Computed values

- HfRuSi (space group Pnma): LAK (remark: doubtful: the average over energy may be far from the value at the Fermi level itself, and can even change the other way) density of states within about 0.4 eV of the Fermi level 0.315 states/eV per atom
- Sr3Hf3Sb2P4 (space group P-1): GGA-PBEsol density of states within about 0.4 eV of the Fermi level 0.245 states/eV per atom, shear modulus (Hill average) 41.55 GPa, Young's modulus (Hill average) 104.3 GPa, Poisson's ratio (Hill average) 0.256, longitudinal speed of sound in a polycrystal 4.349 km/s, transverse speed of sound in a polycrystal 2.492 km/s